* Lu2Sc2O4(OH)2Se (R3m, #160): vdW-DF-cx unit cell volume (hexagonal axes) 481.6 Å³, number of formula units Z 3, volume per atom 12.35 Å³
* GaB3N4 (Pm, #6): PBEsol cell volume V 61.92 Å³, number of formula units Z 1, volume per atom 7.739 Å³